Calculated properties

We ran r²SCAN + SOC on Fe8 Ga1 Ti3 in #160 and found that its magnetocrystalline anisotropy (MCA) is -0.012 meV per magnetic atom and its spin magnetisation is 1.08 T.
We ran r²SCAN + SOC on Fe5 Si1 in #123 and found that its magnetocrystalline anisotropy (MCA) is -0.046 meV per magnetic atom and its spin magnetisation is 2.07 T.